lithium iron(II) arsenate (space group I4̄)
functional: r2SCAN+U
remark: the magnetic order is undecided
total magnetic moment: 4.00 μB per formula unit

KEu2TaO5 (space group Immm)
functional: GGA-PBE
total magnetic moment: 0.00 μB per formula unit

VSn₄S₆Se₄ (space group P3m1)
functional: rVV10
remark: another spin order may be lower
total magnetic moment: 1.05 μB per formula unit

La2Mg3N4 (space group P3m1)
functional: r²SCAN
total magnetic moment: 0.00 μB per formula unit

RuBr₂Cl₆ (space group P1̄)
functional: optB86b-vdW
total magnetic moment: 0.00 μB per formula unit

titanium monosilicide (space group P2₁)
functional: r²SCAN
total magnetic moment: 0.00 μB per formula unit

PrScSb (space group I4/mmm)
functional: LDA (VWN)
remark: another spin order may be lower
total magnetic moment: 3.34 μB per formula unit

Sc₄Ag₃In₂ (space group C2/m)
functional: r²SCAN
total magnetic moment: 0.00 μB per formula unit

GeAsTe3 (space group R-3)
functional: r2SCAN+rVV10
total magnetic moment: 0.00 μB per formula unit

Li3La2P3 (space group R-3m)
functional: r2SCAN+rVV10
total magnetic moment: 0.00 μB per formula unit

RaNiO₃ (space group Pnma)
functional: r2SCAN+U
total magnetic moment: 0.00 μB per formula unit

Cd₆RuPtC₂ (space group P4/mmm)
functional: GGA-PBE
remark: another spin order may be lower
total magnetic moment: 1.00 μB per formula unit